Computed values

[PBEsol] Cd₃SnS₂Te₂ (#123): cell volume = 196.5 Å³, number of formula units Z = 1, volume per atom = 24.56 Å³